First-principles data

compound	space group	theory	remark	result
Te₂SO₇	No. 31	r2SCAN+rVV10	-	magnetic moment 0.00 μB per formula unit
LiBe₁₅C₈	No. 216	r²SCAN	-	net magnetic moment 0.00 μB per formula unit
Ba₅IrBr₅	No. 12	r2SCAN+rVV10	-	total magnetic moment 0.00 μB/formula unit
BiSbS₃	No. 62	r2SCAN+rVV10	-	total moment μ_tot 0.00 μB per formula unit
Sr₃Al₃Si₂	No. 63	r²SCAN	-	net magnetic moment 0.00 μB per formula unit
orthorhombic heptachromium tricarbide	-	BEEF-vdW	-	magnetic moment 0.00 μB/formula unit
tetragonal yttrium oxyfluoride	-	PBE0	-	magnetic moment per formula unit 0.00 μB
Gd(NO₃)(OH)₂	No. 4	revPBE	it relaxed far from the starting structure; in its own antiferromagnetic order	total moment μ_tot 0.00 μB per formula unit
BC3	R-3m	rev-vdW-DF2	-	magnetic moment 0.00 μB/formula unit
Fe₁₇Ti₆O₃₂	No. 1	r2SCAN+U	-	magnetic moment 0.00 μB/formula unit
NaLi2MoO4	I-4	r²SCAN	another spin order may be lower	magnetic moment 1.00 μB per formula unit
MgMnTe₂	No. 156	DFT-LDA	not the ground state	net moment per formula unit 5.0 μB
lithium thioantimonate	No. 152	r²SCAN	-	net moment per formula unit 0.00 μB
PbIn₄Te₇	No. 31	r²SCAN	-	total spin moment per formula unit 0.00 μB
Ti3CrCo2	Cmmm	r²SCAN	-	total spin moment 2.17 μB per formula unit
TaTe3	Cmcm	rev-vdW-DF2	-	total magnetic moment 0.00 μB/formula unit
Sr2Mn3P4	Ibam	GGA-PBE	another spin order may be lower	total magnetic moment 3.32 μB per formula unit
NaScP₂Se₆	No. 146	r²SCAN	-	net moment 0.00 μB/formula unit
CuGaHfS3	Cmcm	r2SCAN+rVV10	-	total spin moment 0.00 μB per formula unit
Sr₄HfIr₂TaO₁₂	No. 148	r²SCAN	-	magnetic moment per formula unit 1.0 μB
SrCaMg(BO₃)₂	No. 8	HSE	-	total spin moment 0.00 μB per formula unit
LiSrBi₂Br	No. 59	r2SCAN+rVV10	-	magnetic moment per formula unit 0.00 μB
La3N2F2	R-3m	r2SCAN+D4	-	magnetic moment 0.00 μB per formula unit
NbNi₄	No. 87	GGA-PBE	-	total magnetic moment 0.00 μB per formula unit